First-principles data

Compound  Symmetry  Case  Functional  Remark  Result
Hf3Fe6H8  I41/a  double counting: fixed, bands: r2scan, kelvin: 600  r2SCAN+DMFT at 600 K with a fixed double counting  -  magnetic-ion PDOS normalized to the total DOS at the poorer DMFT gap edge (0 when the gap is absent or determined by a wide band) 0.00 %
zincblende BeTe  -  -  a thermal average over PBEsol's bands (fitted to HSE06's)  -  conduction-band conductivity mass m*σ based on HSE06 band energies 0.352 mₑ
a-Sn0.38Zn0.32In0.3O1.53  -  -  r2SCAN with HSE06's shift  a learned potential made the glass  optical constant n at 633 nm 2.082
Ba2SrUO6  R-3  -  HSE06  -  electronic contribution to the dielectric constant 3.69; RI 1.92; optical anisotropy Δn 0.022; below-gap reflectance 0.100; electronic polarisability 19.7 Å³ per formula unit
MgFe6Ge6  P6/mmm  -  r²SCAN  -  Vzz at the Mg nucleus -0.41 ×10²¹ V/m²; (Vxx − Vyy)/Vzz at the Mg site 0.00; abs(CQ) for Mg 1.96 MHz; max. NQR freq. (Mg) 0.587 MHz; Vzz at the Fe nucleus -4.12 ×10²¹ V/m²; (Vxx − Vyy)/Vzz at the Fe site 0.37
Ga4SnAs2Se  I-42m  (1 0 3) surface  r2SCAN+rVV10  -  surface energy γ 0.8 J m⁻²
WFeB  Pnma  -  r²SCAN  -  Drude plasma frequency 3.42 eV; RMS Fermi velocity 2.83 ×10⁵ m/s; product of resistivity and mean free path 12.9 ×10⁻¹⁶ Ω m²; smallest principal plasma frequency 3.23 eV; largest principal value of ωp 3.71 eV; electrical resistivity times electron mean free path (ρ·λ) for transport along the best axis 11.0 ×10⁻¹⁶ Ω m²
La2Pd6Si  R-3m  -  r²SCAN  -  CIELAB lightness L* 76; CIE 1976 a* coordinate -2; b* value 0.00; C* 2